compound & space group & system & functional & remark & result \\
\hline
LiBa$_4$GaSb$_4$ & P2$_1$ & - & r2SCAN+rVV10 & - & volumetric mass density 4.99 g/cc; formation energy ΔE$_{cp}$ relative to the most competing phases 41 meV/atom; cohesive energy 3.55 eV atom⁻¹ \\
AuGaS$_2$ & Cc & - & r2SCAN & - & hull distance 34 meV/atom; cohesive energy 3.56 eV atom⁻¹; volumetric mass density 6.26 g/cc; spin-orbit-corrected formation energy per atom -0.506 eV atom⁻¹ \\
Ba$_2$Bi$_2$OSe$_4$ & Pnma & - & r2SCAN & - & ΔE$_f$ -1.4 eV atom⁻¹ \\
Cu4TaO4 & P1 & - & r2SCAN & - & volumetric mass density 7.53 g/cc; formation energy ΔE$_{cp}$ relative to the most competing phases 63 meV/atom; cohesive energy 5.27 eV atom⁻¹; N(E$_F$) 0.16 per eV per atom \\
copper selenophosphate & I$\bar{4}$2m & (1 0 1) slab, terminated by a half layer of Cu, with Se and Cu beneath, from the bulk band edges & HSE06 & - & CBM depth below vacuum 4.1 eV \\
melt-quenched amorphous Hf-Al-La-Zr-O (cation ratio Hf:Al:La:Zr = 33:29:25:13) & - & - & r2SCAN+rVV10 & a learned potential made the glass & gravimetric density 6.401 g/cc; Young's modulus 110.979 GPa; mean cationic coordination number ⟨CN⟩ 5.829; mean bond length 2.159 Å; energy of formation ΔE$_f$ -3.594 eV atom⁻¹ \\
CaLaIr4Ga4 & P4/mmm & 193Ir Mössbauer spectrum & r2SCAN & - & iridium isomer shift referenced to metallic iridium -0.29 mm/s \\
AgInS2 & R-3m & Sr on Ag's site, in the growth that favours it most & r2SCAN with HSE06 band edges & - & defect formation energy at mid-gap 0.04 eV \\
chalcopyrite InAlAs$_2$ & - & Fe$_{\mathrm{In}}$, optimal growth conditions for forming the defect & r2SCAN+rVV10 with HSE06 band edges & - & defect formation energy at mid-gap 1.11 eV \\
cubic TaC (100)/rhombohedral MoS$_2$ (0001) stack & - & - & r2SCAN+rVV10 & this method failed a lab check: work of separation & W$_{sep}$ 0.71 J/m^2 \\
Ti$_4$In$_3$ & P6/mmm & - & r2SCAN & - & unscreened plasma frequency 3.40 eV; √⟨v_F²⟩ 4.38 ×10⁵ m/s; ρ·λ 20.2 ×10⁻¹⁶ Ω m²; minimum unscreened plasma frequency 2.70 eV; largest principal value of ω$_p$ 4.48 eV; electrical resistivity times electron mean free path (ρ·λ) for transport along the best axis 12.7 ×10⁻¹⁶ Ω m² \\
Ag$_{14}$ZnAl & Amm2 & - & r2SCAN & - & unscreened plasma frequency 7.07 eV; √⟨v_F²⟩ 10.8 ×10⁵ m/s; ρ·λ 11.5 ×10⁻¹⁶ Ω m²; minimum unscreened plasma frequency 6.75 eV; largest principal value of ω$_p$ 7.35 eV; electrical resistivity times electron mean free path (ρ·λ) for transport along the best axis 10.5 ×10⁻¹⁶ Ω m² \\